{"compound": "NaIF", "space_group": "I4/mmm", "method": "r2SCAN-L", "volume of the unit cell (Z = 4) [Å³]": 285.0}